Computed values

r2SCAN+rVV10 run on SiO2 (100) [I-42d] on top of TiAl (101) (remark: this method missed its lab check) finished: static permittivity of the film along the normal = 3.80
r2SCAN+rVV10 run on Zr3GeO8 (103) on top of hexagonal Co (10-11) (remark: this method missed its lab check) finished: static permittivity of the film along the normal = 22.5
r2SCAN+rVV10 run on ScAlN2 (110) on top of Mo (110) (remark: this method missed its lab check) finished: static permittivity of the film along the normal = 10.3